Computed values

Compound, Symmetry, Functional, Remark, Result
AgCN, P6mm, PET-OMAD-S+D3(BJ) (machine-learned potential), doubtful: it relaxed to a cell whose proportions differ from the given one's by over 8%, unit-cell volume 46.07 Å³; number of atoms in the cell 3
RbSr(CO3)F, P-6m2, rev-vdW-DF2, -, unit-cell volume 116.5 Å³; number of formula units Z 1
GaIn2NAs2, Imm2, DFT (PBEsol), -, unit-cell volume 258.1 Å³; number of formula units Z 2; volume per atom 21.50 Å³
Ni6BSi2, P-62m, PET-MAD-S 1.6 (machine-learned potential), -, unit-cell volume 90.16 Å³; number of formula units Z 1; volume per atom 10.02 Å³
NiIr2, P-3m1, r2SCAN meta-GGA, -, unit-cell volume 39.53 Å³; number of formula units Z 1
PbRaSe2, R-3m, r2SCAN meta-GGA, -, unit-cell volume (hexagonal axes) 415.0 Å³; number of atoms in the cell 12; volume per atom 34.58 Å³
Ga2CuNi, Pnma, r2SCAN meta-GGA, -, unit-cell volume 208.3 Å³; number of formula units Z 4; volume per atom 13.02 Å³
Bi2RbCsO5, P1, DFT (PBEsol), -, unit-cell volume (9 atoms) 204.1 Å³
AlCuCs2Cl5F, P-1, r2SCAN meta-GGA, -, unit-cell volume (20 atoms) 660.6 Å³; volume per atom 33.03 Å³
AuCuMg2Si2, F222, vdW-DF, -, unit-cell volume 432.2 Å³; number of atoms in the cell 24; volume per atom 18.01 Å³
Y3Eu2P4, R-3m, r2SCAN meta-GGA, -, "unit-cell volume (hexagonal axes, 27 atoms) 709.3 Å³"
Cu3MoO6, P-1, r2SCAN meta-GGA, -, unit-cell volume (Z = 2) 233.2 Å³
Ir5RuCr2, I4/mmm, DFT (PBEsol), -, unit-cell volume (16 atoms) 214.0 Å³; volume per atom 13.37 Å³
Sc3Rh2Pt7, P4/mmm, r2SCAN meta-GGA, -, unit-cell volume (12 atoms) 186.2 Å³; volume per atom 15.52 Å³
W2EuFrO8, C2/c, r2SCAN+U, -, unit-cell volume (48 atoms) 687.4 Å³; volume per atom 14.32 Å³
GaCr2, I4/mcm, r2SCAN meta-GGA, doubtful: it relaxed to a cell whose proportions differ from the given one's by over 8%, unit-cell volume (12 atoms) 160.2 Å³